Task: estimate the r2SCAN meta-GGA result for Hf2AuAl in P4/mmm, no. 123.
Answer: ηQ(Hf) 0.00, principal component of the electric field gradient at the aluminum site -2.68 ×10²¹ V/m² and ηQ(Al) 0.00

Q: What does r²SCAN+U give for Sr4NiFe3O12 in Im-3m, no. 229?
A: The ηQ(Fe) is 0.00.

Task: estimate the r²SCAN+rVV10 result for Li2ReCl6 in R-3, no. 148.
Answer: ηQ(Cl) 0.05, Cl quadrupolar coupling constant CQ (absolute value) 27.2 MHz and highest Cl NQR frequency 13.6 MHz

Q: What does r2SCAN meta-GGA give for Cs4PbU3O12 in Im-3m?
A: The ηQ(U) is 0.00.

Task: estimate the r2SCAN meta-GGA result for LaPtGeSi2 in I4mm, no. 107.
Answer: ηQ(La) 0.00, principal component of the electric field gradient at the germanium site -3.77 ×10²¹ V/m² and ηQ(Ge) 0.00

Q: What does r2SCAN meta-GGA give for HfZr2Ir2PdAl3 in Amm2, no. 38?
A: The ηQ(Hf) is 0.09, the principal component of the electric field gradient at the zirconium site is 7.06 ×10²¹ V/m² and the ηQ(Zr) is 0.23.